Simulation summary

formula; space group; system; theory; computed VBM–CBM gap [eV]
Pt8InAl2; C2/m; -; r2SCAN meta-GGA; 0.00
K2AuI; P21/m; -; HSE06 hybrid DFT; 1.46
Mg4RhCu; I422; (100) slab, 9.5 Å film; DFT (PBEsol); 0.00
LaAgSb; P63/mmc; -; AM05; 0.00